DFT results

## Fe2BiF9 in P321
PBEsol+DMFT results
remark: not the ground state
maximum long-time d-shell magnetic moment in the paramagnetic phase: 4.805 μ_B
maximum short-time (τ = 0) d-shell moment: 4.823 μ_B

## Ir3Mn3Mo3Si2Ge in Imm2
PBEsol+DMFT results
maximum long-time d-shell magnetic moment in the paramagnetic phase: 2.749 μ_B
maximum short-time (τ = 0) d-shell moment: 3.077 μ_B

## ZnNiCoGe in F-43m
PBEsol+DMFT results
maximum long-time d-shell magnetic moment in the paramagnetic phase: 0.373 μ_B
maximum short-time (τ = 0) d-shell moment: 1.377 μ_B

## β-molybdenum disilicide, Sn-for-Si substitution (Sn_Si), 16.7% Sn
PBEsol+DMFT results
maximum long-time d-shell magnetic moment in the paramagnetic phase: 0.059 μ_B
maximum short-time (τ = 0) d-shell moment: 1.694 μ_B

## LaCo2 in P6/mmm, (11-20) surface, 7.8 Å film
PBEsol+DMFT results
maximum long-time d-shell magnetic moment in the paramagnetic phase: 0.921 μ_B
maximum short-time (τ = 0) d-shell moment: 1.609 μ_B
quasiparticle mass enhancement: 2.468

## AlNiS2 in I-42d, (110) surface plane, 3.7 Å film
PBEsol+DMFT results
maximum long-time d-shell magnetic moment in the paramagnetic phase: 0.978 μ_B
maximum short-time (τ = 0) d-shell moment: 1.062 μ_B

## CrMoB2 in Amm2
PBEsol+DMFT results
maximum long-time d-shell magnetic moment in the paramagnetic phase: 0.304 μ_B
maximum short-time (τ = 0) d-shell moment: 1.909 μ_B
quasiparticle mass enhancement: 1.241

## Pt5Mo3 in P4/mmm
PBEsol+DMFT results
maximum long-time d-shell magnetic moment in the paramagnetic phase: 0.163 μ_B
maximum short-time (τ = 0) d-shell moment: 1.774 μ_B
quasiparticle mass enhancement: 1.085

## Co5Ni in P4/mmm, on the lattice of Rh5Ni
PBEsol+DMFT results
maximum long-time d-shell magnetic moment in the paramagnetic phase: 1.586 μ_B
maximum short-time (τ = 0) d-shell moment: 1.876 μ_B

## CoTa3 in Cmmm, at 8 GPa
PBEsol+DMFT results
maximum long-time d-shell magnetic moment in the paramagnetic phase: 0.252 μ_B
maximum short-time (τ = 0) d-shell moment: 1.463 μ_B
quasiparticle mass enhancement: 1.161

## L12 Ni3Fe in Pm-3m, -1% uniaxial strain along [110]
PBEsol+DMFT results
maximum long-time d-shell magnetic moment in the paramagnetic phase: 2.541 μ_B
maximum short-time (τ = 0) d-shell moment: 2.757 μ_B

## Co2Pt2Cu3 in I4mm
PBEsol+DMFT results
maximum long-time d-shell magnetic moment in the paramagnetic phase: 1.607 μ_B
maximum short-time (τ = 0) d-shell moment: 1.848 μ_B

## CuZnSr4O6 in C2/m
PBEsol+DMFT results
maximum long-time d-shell magnetic moment in the paramagnetic phase: 0.780 μ_B
maximum short-time (τ = 0) d-shell moment: 0.919 μ_B

## TiBiO3 in P6_3/mmc, on the lattice of GdTiO3
PBEsol+DMFT results
maximum long-time d-shell magnetic moment in the paramagnetic phase: 0.394 μ_B
maximum short-time (τ = 0) d-shell moment: 1.329 μ_B
quasiparticle mass enhancement: 1.607

## SnTi3 in Pm-3m
PBEsol+DMFT results
maximum long-time d-shell magnetic moment in the paramagnetic phase: 0.379 μ_B
maximum short-time (τ = 0) d-shell moment: 1.701 μ_B
quasiparticle mass enhancement: 1.357

## NiMnCaP2 in I-4m2
PBEsol+DMFT results
maximum long-time d-shell magnetic moment in the paramagnetic phase: 0.796 μ_B
maximum short-time (τ = 0) d-shell moment: 2.046 μ_B

## VCa2O3 in Immm, +1.6% uniaxial strain along [010]
PBEsol+DMFT results
maximum long-time d-shell magnetic moment in the paramagnetic phase: 2.931 μ_B
maximum short-time (τ = 0) d-shell moment: 3.001 μ_B

## TiGd3O in P-4m2
PBEsol+DMFT results
maximum long-time d-shell magnetic moment in the paramagnetic phase: 0.601 μ_B
maximum short-time (τ = 0) d-shell moment: 1.752 μ_B
quasiparticle mass enhancement: 1.304

## In8FeY2 in Cmmm, Hg-for-In substitution (Hg_In) (site 2 of 3), 1 in 24
PBEsol+DMFT results
maximum long-time d-shell magnetic moment in the paramagnetic phase: 1.124 μ_B
maximum short-time (τ = 0) d-shell moment: 2.017 μ_B

## MnMg2BaSe4 in Cmcm, neutral Kr at an interstitial site (Kr_i), 32-atom cell
PBEsol+DMFT results
maximum long-time d-shell magnetic moment in the paramagnetic phase: 4.745 μ_B
maximum short-time (τ = 0) d-shell moment: 4.771 μ_B

## SnNb in I4/mmm
PBEsol+DMFT results
maximum long-time d-shell magnetic moment in the paramagnetic phase: 0.118 μ_B
maximum short-time (τ = 0) d-shell moment: 1.729 μ_B
quasiparticle mass enhancement: 1.121

## Co2TiGe in Fm-3m, +1% biaxial strain in the (110) plane
PBEsol+DMFT results
maximum long-time d-shell magnetic moment in the paramagnetic phase: 0.509 μ_B
maximum short-time (τ = 0) d-shell moment: 1.444 μ_B
quasiparticle mass enhancement: 1.926

## Mo4Ta3Hf in P4/mmm
PBEsol+DMFT results
maximum long-time d-shell magnetic moment in the paramagnetic phase: 0.123 μ_B
maximum short-time (τ = 0) d-shell moment: 1.744 μ_B
quasiparticle mass enhancement: 1.084

## TiTaMo2Ge2 in P4mm
PBEsol+DMFT results
maximum long-time d-shell magnetic moment in the paramagnetic phase: 0.146 μ_B
maximum short-time (τ = 0) d-shell moment: 1.726 μ_B
quasiparticle mass enhancement: 1.102

## B20 ruthenium monosilicide
PBEsol+DMFT results
maximum long-time d-shell magnetic moment in the paramagnetic phase: 0.060 μ_B
maximum short-time (τ = 0) d-shell moment: 1.419 μ_B

## LaCoO3 in R-3c
PBEsol+DMFT results
remark: doubtful: the run may have ended in a false, metastable or unconverged electronic or spin state
maximum long-time d-shell magnetic moment in the paramagnetic phase: 0.750 μ_B
maximum short-time (τ = 0) d-shell moment: 1.260 μ_B

## TaFeNi2 in Amm2
PBEsol+DMFT results
maximum long-time d-shell magnetic moment in the paramagnetic phase: 0.773 μ_B
maximum short-time (τ = 0) d-shell moment: 1.902 μ_B
quasiparticle mass enhancement: 1.847

## MnK4Br6 in R-3c, neutral Mn vacancy (V_Mn), 44-atom cell
PBEsol+DMFT results
maximum long-time d-shell magnetic moment in the paramagnetic phase: 4.865 μ_B
maximum short-time (τ = 0) d-shell moment: 4.878 μ_B

## CoCaO in P4_2/mmc
PBEsol+DMFT results
maximum long-time d-shell magnetic moment in the paramagnetic phase: 1.127 μ_B
maximum short-time (τ = 0) d-shell moment: 1.448 μ_B

## RuTiK2F6 in Fm-3m
PBEsol+DMFT results
maximum long-time d-shell magnetic moment in the paramagnetic phase: 2.916 μ_B
maximum short-time (τ = 0) d-shell moment: 2.933 μ_B